| Compound | Space group | System | Functional | Remark | Result |
|---|---|---|---|---|---|
| CrFe4Co | P4/mmm, No. 123 | - | r2SCAN | - | perceptual lightness L* 78; a* value 3; CIELAB b* -3; chroma in the CIE L*a*b* colour space 4 |
| Y3Pd12Cu | P4/mmm, No. 123 | - | r2SCAN | - | calculated energy gap 0.00 eV |
| Ag2TiF6 | P4_2/mnm, No. 136 | missing F atom (v_F), 4f position, fractional coordinates 0.25, 0.25, 0 | r²SCAN with HSE06 band edges | - | zero-phonon line (ZPL) for hole capture at q = 0 3.02 eV; structural relaxation energy after a defect of charge 0 captures a hole 1.46 eV; avg. phonon energy (h⁺ capture at q = 0) 36 meV; classical barrier for nonradiative hole capture in charge state 0 0.42 eV; photoluminescence peak energy for radiative recombination of a valence-band hole with the defect in charge state 0 1.56 eV; spectral width of the emission at room temperature (h⁺ capture, initial q = 0) 0.70 eV |
| VWCr | Cmcm, No. 63 | - | r2SCAN | - | mean atoms-in-molecules (AIM) charge on V 0.73 e; mean atoms-in-molecules (AIM) charge on W -0.72 e; mean atoms-in-molecules (AIM) charge on Cr -0.01 e |
| Zr3ScV4Ge4 | I4mm, No. 107 | - | r2SCAN | - | softest optical mode frequency at q = 0 (negative if unstable) 119.7 cm-1 |
| Fe3Ni | P6_3/mmc, No. 194 | - | r2SCAN | not the ground state | near-Fermi-level density of states (DOS, window half-width ≈ 0.2 eV) 0.731 states/eV per atom; spin polarization P close to the Fermi level -65.76 %; maximum spin magnetic moment on a single atom 2.983 μB |
| Sc4Ti3O12 | P-1 | - | r2SCAN | - | mass per unit volume 4.20 g/cc; cohesive energy (E_coh) 6.98 eV/atom |
| Cu2Ta4O11 | P2_1/c, No. 14 | - | r²SCAN+U | - | bulk modulus 193 GPa |